{"formula": "mercurous sulfate", "sg": "#13", "case": "-2.4% strain along the [010] axis, no transverse cell relaxation", "xc": "rev-vdW-DF2", "strain energy per atom [meV per atom]": 1.847, "uniaxial tensile stress (negative in compression) [GPa]": -1.085}
{"formula": "InSc3N4", "sg": "#65", "case": "+3% (001) biaxial strain", "xc": "PET-MAD-S 1.6 (machine-learned potential)", "strain energy per atom [meV per atom]": 27.21, "mean in-plane stress σ_∥ (positive = tensile) [GPa]": 12.01}
{"formula": "Ga5Al2SbAs6", "sg": "R3m", "case": "+3% uniaxial strain along [11-20]", "xc": "DFT-PBEsol", "strain energy per atom [meV per atom]": 6.115, "uniaxial tensile stress (negative in compression) [GPa]": 2.793}
{"formula": "RbNbSe3", "sg": "Cmc21", "case": "+2% biaxial strain in the (001) plane", "xc": "DFT-PBEsol", "strain energy per atom [meV per atom]": 2.660, "mean in-plane stress σ_∥ (positive = tensile) [GPa]": 0.722}
{"formula": "TlAgRb2F6", "sg": "#12", "case": "+2% strain along the [100] axis, no transverse cell relaxation", "xc": "PET-OMAD-S (machine-learned potential)", "strain energy per atom [meV per atom]": 1.284, "uniaxial tensile stress (negative in compression) [GPa]": 1.127}
{"formula": "ZnCdS2", "sg": "#115", "case": "+1.6% (110) biaxial strain", "xc": "PET-OMat-S (machine-learned potential)", "strain energy per atom [meV per atom]": 2.374, "mean in-plane stress σ_∥ (positive = tensile) [GPa]": 1.036}
{"formula": "calcite-type InBO3", "sg": "R-3c", "case": "+1% uniaxial strain along [1-100]", "xc": "DFT-r2SCAN", "strain energy per atom [meV per atom]": 0.695, "uniaxial tensile stress (negative in compression) [GPa]": 2.318}
{"formula": "α-NaFeO2-type HfSrN2", "case": "+2% (0001) biaxial strain, out-of-plane dimension fixed", "xc": "SCAN", "strain energy per atom [meV per atom]": 14.08, "mean in-plane stress σ_∥ (positive = tensile) [GPa]": 8.008}
{"formula": "Sn2HfS4Se2", "sg": "#8", "case": "+2.4% (001) biaxial strain, out-of-plane dimension fixed", "xc": "r2SCAN+D3(BJ)", "strain energy per atom [meV per atom]": 12.61, "mean in-plane stress σ_∥ (positive = tensile) [GPa]": 3.315}
{"formula": "AlIn5P4As2", "sg": "#156", "case": "+2.4% (0001) biaxial strain", "xc": "DFT-r2SCAN", "strain energy per atom [meV per atom]": 12.94, "mean in-plane stress σ_∥ (positive = tensile) [GPa]": 3.237}
{"formula": "NiZr3O", "sg": "#63", "case": "-1% uniaxial deformation along [100]", "xc": "PET-MAD-S 1.6 (machine-learned potential)", "strain energy per atom [meV per atom]": 0.950, "uniaxial tensile stress (negative in compression) [GPa]": -1.869}
{"formula": "AlSiCN", "sg": "#156", "case": "+3% (11-20) biaxial strain", "xc": "DFT (LDA)", "strain energy per atom [meV per atom]": 27.08, "mean in-plane stress σ_∥ (positive = tensile) [GPa]": 13.91}